crystal, space group, method, result
rhombohedral ordered Cd0.5Hg0.5S, "R3m, No. 160", PBE+D3(BJ), volume of the unit cell (hexagonal axes) 306.0 Å³; number of atoms in the cell 12; volume per atom 25.50 Å³
monoclinic In5As3Se3, "Cm, No. 8", HSEsol, volume of the unit cell 625.7 Å³; number of formula units Z 2
tetragonal GeSi7, "I-42m, No. 121", r2SCAN, volume of the unit cell 326.4 Å³; number of formula units Z 2
δ-WN, -, r2SCAN, volume of the unit cell 20.50 Å³; number of formula units Z 1
WTi5C6, P-6m2, optB88-vdW, volume of the unit cell 129.0 Å³; number of atoms in the cell 12
LiIn, Fd-3m, PBE, volume of the unit cell 328.5 Å³; number of formula units Z 8
HgIn4As4Se, R3m, HSE06+D3, volume of the unit cell (hexagonal axes) 825.0 Å³; number of atoms in the cell 30; volume per atom 27.50 Å³
orthorhombic ordered RbKCdSn0.5Si0.5, "Amm2, No. 38", MACE-MPA-0 (machine-learned potential), volume of the unit cell 604.2 Å³; number of atoms in the cell 16
rhombohedral NaOH, "R3m, No. 160", PBEsol+D3, volume of the unit cell (hexagonal axes) 85.74 Å³; number of atoms in the cell 9; volume per atom 9.526 Å³
triclinic SnZrI4Cl2, "P-1, No. 2", PBEsol, volume of the unit cell (Z = 1) 286.4 Å³
cubic GeC7, "P-43m, No. 215", PBE, volume of the unit cell 57.95 Å³; number of formula units Z 1
rhombohedral Mg2STe, "R-3m, No. 166", r2SCAN, volume of the unit cell (hexagonal axes) 260.9 Å³; number of formula units Z 3
rhombohedral V2WNb2, "R-3m, No. 166", r2SCAN, "volume of the unit cell (hexagonal axes, 15 atoms) 234.3 Å³"
orthorhombic NiTi, "Pnma, No. 62", PET-OMat-S (machine-learned potential), volume of the unit cell 109.7 Å³; number of formula units Z 4
monoclinic Li4TiFe3O8, "C2/m, No. 12", PBE+U, volume of the unit cell (32 atoms) 302.7 Å³
monoclinic EuBrCl2, "Pm, No. 6", r2SCAN+rVV10, volume of the unit cell (Z = 2) 210.1 Å³